rVV10 run on HfPt₂S₂Se₄ (space group C2/m, monoclinic) finished: hole mass (harmonic mean over directions) = 0.609 m_e
LDA run on Ti₂Cu₃ (space group I4/mmm, tetragonal) finished: density of states within about 0.2 eV of the Fermi level = 1.064 states/eV per atom, largest spin moment on one atom = 0.000 μB
a learned potential run on melt-quenched amorphous Si–Sb–S (11 at.% Si, 9 at.% Sb and 80 at.% S) (remark: the network and its density may be an artifact of the potential) finished: density = 2.317 g/cm³, number density = 35.146 atoms/nm³
OFR2 run on BaScIn₂O₆ (space group R3̄, rhombohedral) finished: volume = 15.3 Å³/atom
r²SCAN+rVV10 run on Cmcm SrSn(010) on P-31m CaSb2O6(10-11) finished: shortest distance across = 2.27 Å, interface dipole = -3.46 eV
r²SCAN+U shifted to the HSE06 gap run on RaCo3V2O8(OH)2 (space group R-3m) finished: refractive index at long wavelengths = 2.01, electronic permittivity = 4.05, refractive index at 589 nm = 2.07, birefringence at long wavelengths = 0.041, birefringence at 589 nm = 0.038, Abbe number = 23
GW (G0W0@HSE06) run on TlGaF₆ (space group R3̄, rhombohedral), +3% biaxial strain parallel to (0001), zero out-of-plane strain finished: calculated band gap = 6.73 eV
r²SCANh run on PdTiO₄ (space group I4₁md, tetragonal) finished: formation energy = -1.86 eV/atom
r²SCAN run on Cs₄Zn₂PbSn (space group Amm2, orthorhombic) finished: formation energy = -0.24 eV/atom
r²SCAN run on SrPt2Ga (space group R-3m) finished: resistivity times mean free path along worst axis = 28.3 ×10⁻¹⁶ Ω m²
r²SCAN+rVV10 run on AlTa4Te6Se2 (space group Imm2) finished: mean Bader charge (Al) = 1.98 e, mean Bader charge (Ta) = 1.27 e, mean Bader charge (Te) = -0.89 e, mean Bader charge (Se) = -0.88 e
r²SCAN run on La₃IrGa (space group P1̄, triclinic) (remark: metallic, and in good metals electrons carry most of the heat) finished: bulk over shear modulus = 3.53, longitudinal sound speed = 2.76 km/s, transverse sound speed = 1.25 km/s, mean sound speed = 1.41 km/s, Debye temperature = 137 K, minimum lattice thermal conductivity = 0.31 W/(m K)
LDA run on GeSe₂ (space group I4̄2d, tetragonal), under 6 GPa finished: electron effective mass = 0.30 m_e
WC run on TaNi2Si2 (space group I4/mmm) finished: formation energy = -0.56 eV/atom
HSE06+SOC run on CsCl-type CsAu (space group Pm-3m) finished: undoped conductivity over relaxation time (600 K) = 5.4e-05 ×10¹⁸ per Ω m s, undoped conductivity over relaxation time (900 K) = 0.0039 ×10¹⁸ per Ω m s
r²SCAN+SOC run on C15 LaRu₂ (space group Fd3̄m, cubic) finished: orbital moments (spins along [110], La) = 0.001 μB
r²SCAN+U+rVV10 run on CsRbMnBr4 (space group P21/m) finished: distance to the next valence band of its spin = 0.24 eV
r²SCAN run on FeB₃ (space group P2₁/m, monoclinic) finished: shear modulus = 230 GPa, Young's modulus = 543 GPa
r²SCAN+U run on Ca₂MnNbO₆ (space group P2₁/c, monoclinic) finished: nearest neighbours (Mn–O) = 1.89 Å, nearest neighbours (Nb–O) = 1.97 Å, nearest neighbours (Ca–O) = 2.34 Å
r²SCAN+U run on FeIn(BO₃)₂ (space group R3̄, rhombohedral) finished: elastic constant (C11) = 371 GPa, elastic constant (C12) = 146 GPa, elastic constant (C13) = 118 GPa, elastic constant (C33) = 222 GPa, elastic constant (C44) = 79.1 GPa, elastic constant (C14) = 23.8 GPa
r²SCAN run on Ba₆Pd₂PtAu (space group R3, rhombohedral) finished: resistivity times mean free path along worst axis = 44.3 ×10⁻¹⁶ Ω m²
r²SCAN+rVV10 run on Pa₂PuS₆ (space group C2/m, monoclinic) finished: nearest neighbours (Pa–S) = 2.60 Å, nearest neighbours (Pu–S) = 2.77 Å
r²SCAN run on RhIr₂Pt (space group P4mm, tetragonal) finished: resistivity times mean free path along worst axis = 6.90 ×10⁻¹⁶ Ω m²
r²SCAN run on InGaNSb (space group P3m1, trigonal), under 12 GPa finished: lattice constant a = 3.207 Å, lattice constant c = 15.92 Å, density = 7.503 g/cm³, mean distance to the nearest neighbour = 2.264 Å, shortest distance from Ga to its first shell of neighbours = 1.874 Å, longest distance from Ga to its first shell of neighbours = 1.959 Å